First-principles data

high-temperature BaGeO3(001) covered by tetragonal ZrSiS(001); r2SCAN+rVV10 (remark: this method failed a lab check: work of separation); interfacial work of separation 0.474 J/m2